Computed values

1. Ca2AgZn4Si3 [P-4m2]: r2SCAN energy above hull 38 meV/atom, cohesive energy 3.01 eV/atom, states at Fermi level 0.23 per eV per atom, unenhanced Sommerfeld coefficient 5.4 mJ/(mol K²), density 4.87 g/cm³